We ran r2SCAN on antiperovskite AlTb3C and found that its bulk modulus is 81 GPa.
When rhombohedral CoAgS2 [R-3m] is calculated with r2SCAN, the bulk modulus is 100 GPa.
We ran r2SCAN on orthorhombic WNa2O2F4 [Pbcn] and found that its bulk modulus is 41 GPa.
We ran PBEsol on monoclinic Ta5Sb [P2/m] and found that its bulk modulus is 199 GPa.
When PbAlO(BO3) [Pnma] is calculated with r2SCAN+rVV10, Reuss's bound, as under hydrostatic pressure, the bulk modulus is 84 GPa.
When Y2CoCu [P4/mmm] is calculated with r2SCAN (remark: not the ground state), the bulk modulus is 74 GPa.
We ran r2SCAN on rhombohedral GaCuPdBa [R3m] and found that its bulk modulus is 58 GPa.
We ran PET-OMAD-S (machine-learned potential) on cubic AuRhNb6 [Pm-3] and found that its bulk modulus is 182 GPa.